DFT results

Compound; Symmetry; Case; Theory; Remark; Result
LaPd2Cu; Pnma; neutral Cu vacancy, Cu-rich; r²SCAN; -; formation energy 0.67 eV
Cs2GaH3P4O14; No. 14; -; HSE; -; "calculated least direct gap 7.09 eV; calculated band gap with spin-orbit coupling 7.09 eV"
Zr3Ti2Ga3; P63/mcm; neutral Ga vacancy, Ga-rich; r²SCAN; -; "unrelaxed formation energy 3.36 eV; change of net moment 0.8 μB"
HfZrO4; Pc; Y on Hf's site next to Y on Zr's site, an ordered alloy; r²SCAN; -; transition level above valence band (0/-2) 0.06 eV
sulvanite-type copper niobium sulfide; -; -; OFR2; -; formation energy -0.65 eV per atom
junction between InGaSb (In fraction 0.4375) and In0.875Ga0.125As0.3125Sb0.6875 (substrate: In0.25Al0.75Sb(001)); -; -; HSE06 + spin-orbit coupling; a layer has next to no gap; "hole barrier from the first layer into the second 0.0691 eV; calculated first layer's gap 0.256 eV"
baddeleyite-type NbON; P21/c; -; r²SCAN; -; "quadrupole coupling size (O) 1.73 MHz; highest NQR line (O) 0.461 MHz; field gradient Vzz (N) 1.15 ×10²¹ V/m²; field gradient's asymmetry (N) 0.43; quadrupole coupling size (N) 0.569 MHz; highest NQR line (N) 0.489 MHz"
HfTi2Te4; No. 12; -; r2SCAN + spin-orbit coupling; -; spin magnetisation 0.11 T
CrRhIr3; No. 8; -; r²SCAN; -; "resistivity times mean free path along worst axis 12.7 ×10⁻¹⁶ Ω m²; spin polarisation of current 2 %"
Sr4NTe2; I4/mmm; -; r2SCAN+rVV10; -; volume 30.8 Å³ per atom
MgAl4; No. 71; -; r²SCAN; -; "mean Bader charge (Mg) 1.50 e; mean Bader charge (Al) -0.37 e"
dirubidium oxalate (Rb2C2O4); No. 55; -; r²SCAN; -; calculated least direct gap 3.41 eV
amorphous 68.4SiO2·19.7Al2O3·11.8Y2O3; -; -; r2SCAN+rVV10; a learned potential made the glass; "mean Born charge (Al) 2.76 e; mean Born charge (O) -1.79 e; mean Born charge (Si) 3.23 e; mean Born charge (Y) 3.60 e"
bulk Janus 2H-molybdenum sulfoselenide; -; -; r2SCAN + spin-orbit coupling; The undoped crystal's own electrons and holes change the coefficient by 10 μV/K or more up to 10¹⁸ per cm³ at 900 K, and the second set's often at heavier doping and lower temperature too. Those values hang on the gap, and on giving electrons and holes the same relaxation time. r2SCAN usually makes a gap too narrow. HSE06 gives these bands a gap of 1.35 eV; "undoped Seebeck coefficient (a, 600 K) -95 μV/K; undoped Seebeck coefficient (a, 900 K) -54 μV/K"
Ba2CaNi3F12; No. 166; -; r2SCAN+U; -; "nearest neighbours (Ni–F) 1.97 Å; nearest neighbours (Ca–F) 2.44 Å; nearest neighbours (Ba–F) 2.53 Å"
C12H9EuN2O8; No. 9; -; r2SCAN+rVV10; -; "other spins edge below the valence band top 0.01 eV; other spins edge above the conduction band bottom 2.40 eV"
yttrium orthoscandate (YScO3); No. 185; Y_i; r2SCAN with HSE06 band edges; further charges may be stable; "unpaired electrons (charge +3) 0.00; unpaired electrons (charge +2) 1"
Ag2In5; No. 139; -; r²SCAN; -; "colour CIELAB (L*) 96; colour CIELAB (a*) 0.00; colour CIELAB (b*) 0.00; colour CIELAB (C*) 0.00"
Pb4CdSe2Te3; No. 160; -; MACE-MPA-0 (machine-learned potential); -; lowest optical phonon at the zone centre (negative if imaginary) 26.44 cm⁻¹
V6GeSn; Pm-3; -; PET-OMat-S (machine-learned potential); -; lowest optical phonon at the zone centre (negative if imaginary) 102.2 cm⁻¹
Sr4Rh2CuZn; No. 187; -; r2SCAN+rVV10; -; "states at the Fermi level per eV per atom of its element (Sr 4d) 0.58; states at the Fermi level per eV per atom of its element (Rh 4d) 0.60; states at the Fermi level per eV per atom of its element (Cu 3d) 0.23; states at the Fermi level per eV per atom of its element (Zn 3d) 0.021"
Ca5Te3O14; Cmce; -; r²SCAN; -; bulk modulus 128 GPa
RbNaLiAs; No. 160; -; r2SCAN+rVV10; -; "mean Bader charge (Rb) 0.68 e; mean Bader charge (Na) 0.76 e; mean Bader charge (Li) 0.86 e; mean Bader charge (As) -2.29 e"
PuCo2; Fd-3m; Pd substituting for Co, 1 in 16; r²SCAN; -; "density of states within about 0.4 eV of the Fermi level 1.467 states/eV per atom; spin polarisation near the Fermi level 23.50 %; net spin moment of the cell 50.3 μB; largest spin moment on one atom 4.472 μB"